NbW in Cmme by OFR2 -> volume of the conventional unit cell (Z = 4) 132.7 Å³
orthorhombic rubidium gold bromide (RbAuBr2) in Pnma by r2SCAN+rVV10 -> conventional cell volume (Z = 4) 527.5 Å³, volume per atom 32.97 Å³
rhombohedral potassium dysprosium sulfide (KDyS2) in R-3m by vdW-DF3-opt2 -> unit cell volume (hexagonal axes, 12 atoms) 301.9 Å³
MnZn3 in P4/mmm by DFT-PBE -> volume of the unit cell (4 atoms) 55.08 Å³
tetragonal intermetallic ZrCdAg2 in I-4m2 by r2SCAN+SOC -> volume of the conventional unit cell 151.5 Å³, number of atoms in the cell 8
tetragonal Mg4Sb2O in I4/mmm by DFT-PBEsol -> unit cell volume (14 atoms) 267.5 Å³
monoclinic AlO2H in P21 by r2SCAN+rVV10 -> unit cell volume (Z = 2) 70.08 Å³
monoclinic barium strontium sulfide (BaSrS4) in C2 by r2SCAN+rVV10 -> unit cell volume 325.8 Å³, number of formula units Z 2
orthorhombic intermetallic AgCu3 in Pmmm by PET-OMAD-S (machine-learned potential) -> cell volume (Z = 1) 50.86 Å³
cubic Na4Br3F in Pm-3m by PET-MAD-S 1.6 (machine-learned potential) -> unit cell volume (Z = 1) 189.1 Å³
rock-salt CdTe by DFT-PBE -> conventional cell volume (Z = 4) 231.6 Å³
monoclinic scandium sulfide (ScS2) in C2/m by MS0 -> unit cell volume 239.5 Å³, number of formula units Z 4
orthorhombic sodium mercury selenide (Na2HgSe2) in Ibam by r2SCAN+rVV10 -> cell volume V 514.2 Å³, number of atoms in the cell 20
Heusler Ru2TiSn in Fm-3m by DFT-r2SCAN -> unit cell volume (16 atoms) 244.3 Å³
trigonal cesium potassium hafnium fluoride (CsKHfF6) in P3m1 by PET-OMat-S (machine-learned potential) -> cell volume V 172.5 Å³, number of atoms in the cell 9
TaNbCN in P-6m2 by TPSS -> cell volume 89.77 Å³, number of atoms in the cell 8